Simulation summary

We ran r²SCAN on MgIn₂Sn₅ (Imm2) and found that its mean Bader basin volume (Mg) is 9.0 Å³, its mean Bader basin volume (In) is 25.5 Å³ and its mean Bader basin volume (Sn) is 30.0 Å³.
When an Al substitutional on Mg in Mg₂SeS (R3̄m) (in the growth that favours it most) is calculated with r²SCAN with HSE06 band edges, the formation energy with Fermi level at valence band top (charge +1) is -1.24 eV, the formation energy with Fermi level at valence band top (charge 0) is 1.42 eV and the formation energy with Fermi level at valence band top (charge -1) is 4.17 eV.
We ran r²SCAN on ScTaCo₄ (F4̄3m) and found that its interband ε2 (0.5 eV) is 82, its interband ε2 (0.75 eV) is 58, its interband ε2 (1 eV) is 49, its interband ε2 (1.25 eV) is 45, its interband ε2 (1.5 eV) is 40 and its interband ε2 (2 eV) is 31.
When Rb₂ThUN₄ (P2/m) is calculated with HSE, the calculated band gap is 2.39 eV.
When a F substitutional on Te in CdZnTe₂ (I4̄2d) is calculated with r²SCAN+rVV10 with HSE06 band edges, the zero phonon line (electron capture at charge 0) is 1.12 eV and the mean phonon energy (electron capture at charge 0) is 14 meV.
When electron transport in Si(CN₂)₂ (Pn3̄m) is calculated with r²SCAN + SOC, the Seebeck coefficient at 600 K (doping 1e+18 per cm³) is -774 μV/K, the Seebeck coefficient at 600 K (doping 1e+19 per cm³) is -576 μV/K, the Seebeck coefficient at 600 K (doping 1e+20 per cm³) is -378 μV/K and the Seebeck coefficient at 600 K (doping 1e+21 per cm³) is -181 μV/K.
We ran r²SCAN+rVV10 on Y₃Bi₂Te (Immm) and found that its volume is 30.4 Å³/atom.
When unstrained CdSe (P63mc) is measured, the hole mass is 0.6 m_e (density-of-states). We ran r²SCAN on cubic CdSe (F4̄3m) (+0.75% uniaxial strain along [111]) and found that its hole mass (harmonic mean over directions) is 0.237 m_e, its energy relative to the unstrained cell is 0.228 meV/atom and its uniaxial stress, positive in tension is 0.448 GPa.
When Pnma YCuS₂(001) covered by Fm3̄m Co₂MnGe(111) is calculated with r²SCAN+rVV10 with HSE06 band edges (remark: this method failed a lab check: a barrier's change between two metals on one substrate), the electron barrier is 1.44 eV and the hole barrier is 1.21 eV.
We ran r²SCAN+rVV10 on FrAlPo2 (C2/c) and found that its electron density of states mass is 0.58 m_e, its effective density of conduction states at 300 K is 1.1e+19 per cm³, its distance to the next conduction band is 0.47 eV, its hole mass is 0.84 m_e, its hole density of states mass is 1.3 m_e and its effective density of valence states at 300 K is 3.7e+19 per cm³.
When a Li substitutional on Zn in HgZn₃Se₄ (Pmn2₁) (site 4b at 0.25 0.34 0.49) is calculated with r²SCAN+rVV10 with HSE06 band edges, the transition level above valence band (0/-1) is 0.06 eV and the transition level below conduction band (0/-1) is 1.63 eV.
We ran r²SCAN+rVV10 on Th2CdZnAs2N2 (R3m) and found that its density is 8.55 g/cm³, its energy above competing phases is 33 meV/atom and its cohesive energy is 5.20 eV/atom.
When Ni₆SnS₂ (I4mm) is calculated with r²SCAN, the net spin moment (with spin-orbit coupling) is 0.38 μB per formula unit.
When Y₁₅CrAu₁₆ (Fm3̄m) is calculated with r²SCAN, the shear modulus is 30 GPa and the Young's modulus is 81 GPa.
We ran r²SCAN on La₂Rh₄ZnGa₃ (P4̄m2) and found that its volume is 18.7 Å³/atom.
We ran HSE06 + SOC on holes in the valence band of HfSnS₃ (Pnma) and found that its highest power factor over relaxation time (300 K) is 5.4 ×10¹⁰ W/(m K² s), its highest power factor over relaxation time (600 K) is 12 ×10¹⁰ W/(m K² s) and its highest power factor over relaxation time (900 K) is 18 ×10¹⁰ W/(m K² s).
When Ga₄P₂AsSb (P3m1) is calculated with TPSS, the calculated band gap is 0.00 eV.
When La2PdZnAs2O2 (P-4m2) is calculated with MACE-MPA-0 (machine-learned potential) (remark: without LO-TO splitting), the top optical phonon is 398 cm-1.
When La8PtAu2 (C2/m) is calculated with r²SCAN, the reflectance (450 nm) is 62 %, the reflectance (550 nm) is 67 %, the reflectance (633 nm) is 67 % and the reflectance (650 nm) is 67 %.
When MgCu₄Sb₂ (P4₂/mnm) is calculated with r²SCAN, the energy of formation is -0.02 eV/atom.
We ran HSE on Sr₂W₃O₁₀ (C2/m) and found that its calculated least direct gap is 0.87 eV.
We ran r²SCAN on La₃Ni₂Ga₂ (Pbcm) (remark: metallic, and in good metals electrons carry most of the heat) and found that its bulk over shear modulus is 2.40, its longitudinal sound speed is 3.78 km/s, its transverse sound speed is 1.96 km/s, its mean sound speed is 2.19 km/s, its Debye temperature is 231 K and its minimum lattice thermal conductivity is 0.54 W/(m K).
We ran r²SCAN+U, scaled to measurement on LiMg2IO6 (R3) and found that its energy of Mn²⁺'s emission from r2SCAN+U is 1.67 eV.
When Li₃Ba₅Ag₂Te₅F₅ (P4̄m2) is calculated with HSE, the calculated band gap with spin-orbit coupling is 2.69 eV, the density is 5.51 g/cm³ and the energy above competing phases is 28 meV/atom.